compound & symmetry & theory & elastic constant C$_{11}$ [GPa] & elastic constant C$_{12}$ [GPa] & elastic constant C$_{13}$ [GPa] & elastic constant C$_{33}$ [GPa] & elastic constant C$_{44}$ [GPa] & elastic constant C$_{66}$ [GPa] \\
\hline
BaPd$_{4}$Si$_{2}$ & P4$_{2}$/mnm & DFT (r2SCAN) & 132 & 95.7 & 103 & 166 & 62.6 & 48.3 \\